DFT results

Na$_2$Si$_2$O$_5$ [P2/c, no. 13]
functional: r2SCAN meta-GGA
unit cell volume (18 atoms): 253.6 Å³

ZrTeHCl [R3m, no. 160]
functional: SevenNet-0+D3(BJ) (machine-learned potential)
unit cell volume (hexagonal axes): 227.2 Å³
number of atoms in the cell: 12